Computed values

According to r2SCAN+rVV10, PtCuAl2 in I-4m2 has an in-plane ρ0 × λ (⊥ c) of 12.41 10⁻¹⁶ Ω m² and an out-of-plane (c-axis) ρλ product of 21.28 10⁻¹⁶ Ω m².